Simulation summary

Pd₄ZnCuAl₂ [Cmmm, no. 65] by DFT-HSE06 → volume of the conventional unit cell (Z = 2) 222.5 Å³
Cu8Pb [I4/mmm] by SevenNet-0 (machine-learned potential) → volume of the unit cell 244.5 Å³, number of formula units Z 2
TiSi3O8 [P3m1] by DFT-PBEsol → unit-cell volume (12 atoms) 225.2 Å³
Mg₅SSeTe₃ [R3m, no. 160] by HISS → unit cell volume (hexagonal axes) 888.9 Å³, number of formula units Z 3, volume per atom 29.63 Å³
rock salt CrN [Fm3̄m, no. 225] by PET-OMat (a learned potential that was trained on PBE), at its own relaxed structure and not DFT's → cell volume V (Z = 4) 70.40 Å³
C₂H₆O₆ [P2₁/c, no. 14] by rVV10 → volume of the conventional unit cell (Z = 2) 230.9 Å³, volume per atom 8.248 Å³
Na₂LiCu₃C₆ [R32, no. 155] by DFT-r2SCAN → unit cell volume (hexagonal axes, 36 atoms) 659.0 Å³
Zr₂MoIn [P4/mmm, no. 123] by DFT-r2SCAN → unit cell volume (Z = 1) 81.80 Å³, volume per atom 20.45 Å³
W₂GeSi₃ [C2/m, no. 12] by DFT-PBEsol → unit cell volume 330.9 Å³, number of formula units Z 4
Al₃BP₃Sb [P3m1, no. 156] by PET-OMat-S (machine-learned potential) → unit-cell volume (8 atoms) 162.2 Å³
Cs₃RuO₂ [P4₂/mnm, no. 136] by DFT-r2SCAN → unit cell volume 363.8 Å³, number of atoms in the cell 12, volume per atom 30.32 Å³
cyanospinel K₂Hg(CN)₄ by vdW-DF-cx → unit cell volume 2123 Å³, number of formula units Z 8